Calculated properties

[DFT (r2SCAN)] BaPd4Ge4 [I4/m]: abs(CQ) for Pd = 65.8 MHz, highest NQR transition frequency for Pd = 19.2 MHz, principal EFG component Vzz at the Ge site = -9.88 ×10²¹ V/m², Ge-site field-gradient asymmetry parameter = 0.51, abs(CQ) for Ge = 46.8 MHz, highest NQR transition frequency for Ge = 7.64 MHz
[DFT (r2SCAN)] TiPd9Sb2 [P4/mmm]: abs(CQ) for Sb = 27.0 MHz, highest NQR transition frequency for Sb = 8.10 MHz